## RbKSrCr2O8 (#160)
DFT-PBEsol results
highest zone-center phonon frequency of the computed cell: 963.8 cm^-1

## bixbyite In2O3, O-site H (H_O)
r2SCAN with HSE06 band edges results
remark: further charges may be stable
trap depth E_c − E_t (+/0): 0.03 eV

## NiAg3 (I4/mmm)
rMS-RPBEl results
avg. Fermi velocity v_F: 5.359 10⁵ m/s

## Y3Cu5 (#63), (0 0 1) face
DFT-r2SCAN results
surface energy γ: 1.24 J/m^2

## non-crystalline Zr–Al–O (18.2 at.% Zr, 18.2 at.% Al and 63.6 at.% O), Zr-site Mn (Mn_Zr), site-to-site average
DFT-HSE06 results
remark: this method failed its lab check; a learned potential made the glass
trap level E_t − E_v (0/-): 1.45 eV
trap depth E_c − E_t (0/-): 3.82 eV
trap level E_t − E_v (-/2-): 2.92 eV
trap depth E_c − E_t (-/2-): 2.35 eV

## Cu2CdSiS4 (#121), electrons in the conduction band
r2SCAN + spin-orbit coupling results
max. power factor/τ (Seebeck magnitude ≥ 100 μV/K, T = 600 K): 5.1 ×10¹⁰ W/(m K² s)
max. power factor/τ (Seebeck magnitude ≥ 100 μV/K, T = 900 K): 9.9 ×10¹⁰ W/(m K² s)

## MoBC (#63)
DFT-r2SCAN results
computed VBM–CBM gap: 0.00 eV

## SrThP2 (R-3m)
r2SCAN+rVV10 results
Sr-site V_zz: -1.85 ×10²¹ V/m²
asymmetry parameter η of the Sr EFG tensor: 0.00
unsigned quadrupole coupling constant (QCC) of Sr: 13.6 MHz
frequency of the uppermost Sr NQR line: 2.27 MHz
Th-site V_zz: 8.60 ×10²¹ V/m²
asymmetry parameter η of the Th EFG tensor: 0.00

## Co4Ni, (110) slab, approx. thickness: 8 Å, orientation: {210} (parent cubic basis)
PBEsol+DMFT results
largest paramagnetic-state d-shell local moment at long times: 1.599 μ_B
largest unscreened (instantaneous) d-shell local moment: 1.868 μ_B
ratio of the quasiparticle effective mass to the band mass: 3.752

## Cd5HgSe4Te2 (P3m1), neutral Te vacancy (next to 4 Cd), 36-atom cell, from the pure elements
DFT-PBEsol results
ΔE_f: 2.25 eV

## SrAl2Sb2O7 (#155), calculated at 600 K
DFT-r2SCAN results
50% thermal conductivity accumulation frequency: 49 cm^-1
90% thermal conductivity accumulation frequency: 162 cm^-1

## Hf3Rh2CuZn3 (#189)
DFT-r2SCAN results
interband part of Im ε(ω) at a photon energy of 0.5 eV: 116
interband part of Im ε(ω) at a photon energy of 0.75 eV: 66
interband part of Im ε(ω) at a photon energy of 1 eV: 39
interband part of Im ε(ω) at a photon energy of 1.25 eV: 27
interband part of Im ε(ω) at a photon energy of 1.5 eV: 22
interband part of Im ε(ω) at a photon energy of 2 eV: 18

## a-Fe0.55Ta0.1B0.35
DFT-r2SCAN results
remark: a learned potential made the glass
dens.: 8.633 g/cc
energy of formation from the elements: -0.059 eV atom⁻¹

## BaBiF5 (#15)
r2SCAN+rVV10 results
crystallographic density D_x: 6.72 g/cc
signed distance to the hull of all other phases (positive above): 15 meV/atom
energy of cohesion: 4.68 eV atom⁻¹

## ZrNb2Co (#11)
DFT-r2SCAN results
unsigned quadrupole coupling constant (QCC) of Nb: 9.91 MHz
frequency of the uppermost Nb NQR line: 1.62 MHz
Co-site V_zz: 4.97 ×10²¹ V/m²
asymmetry parameter η of the Co EFG tensor: 0.48
unsigned quadrupole coupling constant (QCC) of Co: 50.5 MHz
frequency of the uppermost Co NQR line: 10.6 MHz

## IrZn (#187)
DFT-r2SCAN results
ħω_p (intraband, unscreened): 7.22 eV
minimum Drude plasma frequency over polarization directions: 6.42 eV
first (lowest) plasmon energy: 14.46 eV
plasmonic figure of merit −ε′/ε″ at 633 nm: 0.04
absorptance averaged over the solar spectrum in the opaque limit: 35 %
visible transmittance T_vis at a film thickness of 10 nm: 24 %